Simulation summary

[r²SCAN+rVV10] C₉H₁₀Br₂N₂O₃ in P-1: hole mass (at 13° from [101]) = 5.8 m_e, hole mass (at 18° from a) = 16 m_e